Calculated properties

HSE06@PBE predicts that Al2 In1 N3 (space group Cc) ((001) in-plane biaxial strain of -1.5%) has a computed smallest direct gap of 3.410 eV.